crystal & space group & theory & result \\
\hline
TiNiCuAl & P$\bar{3}$m1 & r²SCAN & volume of the unit cell 107.7 Å³; number of formula units Z 2 \\
YTa$_7$O$_{19}$ & P$\bar{6}$c2 & HSE06 & volume of the unit cell (54 atoms) 662.0 Å³ \\
Nb$_3$Pt$_2$Al$_7$ & Fmmm & PET-OMat-S (machine-learned potential) & volume of the unit cell 775.9 Å³; number of formula units Z 4; volume per atom 16.16 Å³ \\
Sr$_2$HfTiO$_6$ & Pmm2 & r²SCAN & volume of the unit cell 130.2 Å³; number of formula units Z 1 \\
AlSn3C3N & Pm & PET-OMat-S (machine-learned potential) & volume of the unit cell 120.5 Å³; number of formula units Z 1 \\
TaNiAs2 & P63/mmc & r²SCAN & volume of the unit cell 125.8 Å³; number of atoms in the cell 8 \\
In$_2$Ga$_2$As$_3$Sb & P3m1 & GFN1-xTB (tight binding) & volume of the unit cell 212.6 Å³; number of atoms in the cell 8 \\
ZrO(SO$_4$) & C2/c & r²SCAN & volume of the unit cell (56 atoms) 773.9 Å³ \\
ZrSiS$_4$ & I$\bar{4}$2m & optB86b-vdW & volume of the unit cell (Z = 2) 285.4 Å³ \\
Cu$_3$Co$_2$Pt$_4$ & C2/m & PBEsol & volume of the unit cell (18 atoms) 233.1 Å³; volume per atom 12.95 Å³ \\
RuCo$_4$Ni$_3$ & C2/m & PBEsol & volume of the unit cell (16 atoms) 173.5 Å³ \\
In$_3$GeBi & P2$_1$/m & r²SCAN & volume of the unit cell (10 atoms) 268.2 Å³ \\
Ca$_3$ScAu$_4$ & P4/mmm & PBEsol & volume of the unit cell 173.8 Å³; number of formula units Z 1; volume per atom 21.72 Å³ \\
PbGe$_4$Te$_4$Se & R3m & vdW-DF-cx & volume of the unit cell (hexagonal axes) 813.6 Å³; number of atoms in the cell 30; volume per atom 27.12 Å³ \\
Ti$_2$N$_2$O & Cmc2$_1$ & PBEsol & volume of the unit cell 325.4 Å³; number of atoms in the cell 20 \\
CsCl-type RuGa & - & r²SCAN & volume of the unit cell (2 atoms) 27.04 Å³ \\